Simulation summary

Crystal & Symmetry & Method & Remark & Result \\
\hline
B4Fe2Ti & Immm, no. 71 & r2SCAN meta-GGA & - & elastic constant (C44) 188 GPa; elastic constant (C55) 190 GPa; elastic constant (C66) 197 GPa \\
P63/mmc Hf(10-10) on 4H SiC(10-10) & - & r2SCAN+rVV10 with HSE06 band edges & this method failed a lab check: a barrier's change between two metals on one substrate & electron barrier 1.59 eV; hole barrier 1.55 eV \\